Simulation summary

cubic La6GdSe8 [Fm-3m] by r²SCAN (remark: another spin order may be lower) -> magnetic moment 7.2 μB per formula unit
(HPOF2)(PF3) [P21/m] by r2SCAN+rVV10 -> magnetic moment 0.00 μB per formula unit
tetragonal W5Fe [P4/mmm] by HSE06 (remark: another spin order may be lower) -> magnetic moment per formula unit 2.55 μB
orthorhombic Li2MnBr2Cl2 [Pmm2] by r2SCAN+SOC (remark: another spin order may be lower) -> total magnetic moment 5.00 μB per formula unit
triclinic Ba18Bi11O44(PO4) [P1] by r²SCAN -> net magnetic moment 0.00 μB per formula unit
CuAl2-type FeSn2 by PBEsol (remark: not the ground state) -> total magnetic moment per formula unit 1.34 μB
tetragonal Mg4Cu3Sn4 [P-4m2] by r²SCAN -> magnetic moment 0.00 μB/formula unit
cubic NdNi4In [F-43m] by LDA+U (remark: other calculations of this phase find no net moment) -> total magnetic moment per formula unit 3.01 μB